Calculated properties

HSEsol run on γ-TiAl (space group P4/mmm) finished: conventional cell volume (Z = 1) = 31.80 Å³
r²SCAN run on cotunnite hafnium(IV) oxide finished: unit cell volume (12 atoms) = 118.8 Å³
GGA-PBEsol run on Mg5S4Te (space group I-4m2) finished: unit cell volume = 488.2 Å³, number of atoms in the cell = 20
MACE-MPA-0 (machine-learned potential) run on CsKCaBrI₃ (space group No. 44) finished: unit cell volume = 666.0 Å³, number of formula units Z = 2
EAM (force field) run on Fe₂Ni₃Cu (space group No. 123) finished: unit cell volume = 68.15 Å³, number of atoms in the cell = 6
GGA-PBEsol run on W₃Zr₅Si₆Ge₂ (space group No. 25) finished: unit cell volume (Z = 1) = 268.4 Å³
GGA-PBEsol run on SrSbBiO6 (space group P312) finished: unit-cell volume = 137.1 Å³, number of formula units Z = 1
MACE-MPA-0 (machine-learned potential) run on NbCo2Ga (space group Fm-3m) finished: cell volume (Z = 4) = 209.2 Å³, volume per atom = 13.07 Å³
HSE run on Mo₄IrRhCu₂ (space group No. 123) finished: conventional cell volume = 111.8 Å³, number of formula units Z = 1
r2SCAN+rVV10 run on MnNiP (space group No. 129) (remark: doubtful) finished: cell volume V = 71.84 Å³, number of atoms in the cell = 6
SevenNet-0+D3(BJ) (machine-learned potential) run on Mg₂SbBr (space group No. 160) (remark: doubtful: it relaxed to a cell whose proportions differ from the given one's by over 8%) finished: cell volume (hexagonal axes) = 372.4 Å³, number of atoms in the cell = 12, volume per atom = 31.04 Å³
r²SCAN run on KSn₂Ge₃ (space group No. 63) finished: unit cell volume = 2004 Å³, number of atoms in the cell = 72